Simulation summary

LuNiGa [Pnma]
functional: r²SCAN
magnetic moment: 0.00 μB per formula unit

Tl$_{2}$VF$_{6}$ [Fm$\bar{3}$m]
functional: SCAN+rVV10
remark: another spin order may be lower
magnetic moment: 1.00 μB per formula unit

zinc-blende AgI
functional: HSE06
magnetic moment: 0.00 μB per formula unit

Be$_{2}$Ge$_{3}$O$_{8}$ [Pmn2$_{1}$]
functional: r²SCAN
magnetic moment: 0.00 μB per formula unit

Na4SnS4 [P-421c]
functional: r²SCAN
magnetic moment: 0.00 μB per formula unit

A15 W3Si [Pm-3n]
functional: r²SCAN
magnetic moment: 0.00 μB per formula unit

CsAgCuNbTe$_{4}$ [Ama2]
functional: r²SCAN+rVV10
magnetic moment: 0.00 μB per formula unit

TbSF [P4/nmm]
functional: WC
remark: other calculations of this phase find no net moment
magnetic moment: 6.0 μB per formula unit

ScPd$_{2}$Sb [Fm$\bar{3}$m]
functional: r²SCAN+rVV10
magnetic moment: 0.00 μB per formula unit

LiMnF$_{3}$ [Pccn]
functional: HSE06
remark: another spin order may be lower
magnetic moment: 5.0 μB per formula unit

Sr2HgBi [P4/mmm]
functional: r²SCAN+rVV10
magnetic moment: 0.00 μB per formula unit

marcasite-type FeSe2 [Pnnm]
functional: B3LYP
magnetic moment: 0.00 μB per formula unit

Be$_{2}$Sn$_{3}$Se$_{3}$S$_{3}$Br$_{4}$ [P2/m]
functional: r²SCAN
magnetic moment: 0.00 μB per formula unit

V$_{4}$CrIr [Cmmm]
functional: r²SCAN
magnetic moment: 0.00 μB per formula unit

RuVF$_{6}$ [P$\bar{1}$]
functional: r²SCAN+U
remark: the magnetic order is undecided
magnetic moment: 1.00 μB per formula unit

lacunar spinel GaMo$_{4}$S$_{8}$ [F$\bar{4}$3m]
functional: PBE0
magnetic moment: 1.00 μB per formula unit